First-principles data

## film of NbRh3 on zinc telluride (110)
r2SCAN with HSE06 band edges results
remark: this method failed its lab check
electron barrier height: 1.40 eV
hole barrier height: 0.56 eV

## Ba8IrAu3 [C222, No. 21]
r2SCAN meta-GGA results
average QTAIM atomic volume of Ba: 47.8 Å³
average QTAIM atomic volume of Ir: 44.1 Å³
average QTAIM atomic volume of Au: 51.1 Å³